{"formula": "ZnZrHfMg", "sg": "P4mm, #99", "xc": "DFT-r2SCAN", "elastic constant (C11) [GPa]": 131, "elastic constant (C12) [GPa]": 37.3, "elastic constant (C13) [GPa]": 71.2, "elastic constant (C33) [GPa]": 113, "elastic constant (C44) [GPa]": 70.5, "elastic constant (C66) [GPa]": 29.5}
{"formula": "Sn2Pd4Ba3", "sg": "C2/m, #12", "xc": "DFT-r2SCAN", "permittivity at 633 nm (ε1)": 0.57, "permittivity at 633 nm (ε2)": 12}
{"formula": "ordered CdSe0.2S0.8", "sg": "R3m, #160", "xc": "DFT-r2SCAN", "volume [Å³/atom]": 26.0}
{"formula": "Al3Co2Mg", "sg": "P4/mmm, #123", "xc": "DFT-r2SCAN", "site moments (Co) [μB]": 0.80}